Computed values

## Ni4ZrLuB (No. 216)
DFT-r2SCAN results
conventional cell volume: 403.5 Å³
number of atoms in the cell: 28